First-principles data

| Crystal | Symmetry | System | Method | Strain along the (11-20) plane normal [%] |
|---|---|---|---|---|
| Co3N | P6_322, hexagonal | -0.5% (11-20) biaxial strain | DFT-PBEsol | 0.503 |